DFT results

When an antimony substitutional on selenium (SbSe) (site 2 of 2) in ordered PbSe0.5Te0.5 (P2/m) (substitution level 1/6) is calculated with HSE06, the theoretical gap between filled and empty levels is 0.000 eV.
When a lutetium substitutional on molybdenum (LuMo) in scheelite-type calcium molybdate (12.5% Lu doping) is calculated with HISS, the theoretical gap between filled and empty levels is 1.130 eV, the net spin moment of the cell is 3 μB and the largest spin moment on one atom is 0.678 μB.
When Ge substituting for As (site 2 of 3) in Al7As5Sb2 (Imm2) (20% Ge) is calculated with HSE06, the theoretical gap between filled and empty levels is 0.000 eV.
When an arsenic substitutional on tin (AsSn) (next to 3 Ge and 1 Si) in ordered Sn0.125Ge0.4375Si0.4375 (Pm) (substitution level 1/4) is calculated with r2SCAN+SOC, the theoretical gap between filled and empty levels is 0.000 eV.
We ran r²SCAN on a phosphorus substitutional on selenium (PSe) (next to 4 Cd) in Hg3Cd3S4Se2 (P3m1) (substitution level 1/6) (remark: doubtful: the moment doesn't fit the electron count, so bands are partly filled on this k-mesh) and found that its theoretical gap between filled and empty levels is 0.000 eV.
When an arsenic substitutional on selenium (AsSe) in yttrium fluoroselenide (YSeF) (P-6m2) (5.56% As doping) is calculated with HSE06, the theoretical gap between filled and empty levels is 0.000 eV, the net spin moment of the cell is 1 μB and the largest spin moment on one atom is 0.304 μB.
When N substituting for Si in BaSi2 (P4332) (1 in 32) is calculated with HSE06 (remark: doubtful: a missing or small moment may come from starting with too little spin, or none), the theoretical gap between filled and empty levels is 0.000 eV.